Y$_4$AsPSe$_2$ [P2/m] by r²SCAN -> C$_{46}$ 21.5 GPa
NiZnSn [F$\bar{4}$3m] by r²SCAN -> C$_{11}$ 158 GPa, C$_{12}$ 84.1 GPa, C$_{44}$ 42.5 GPa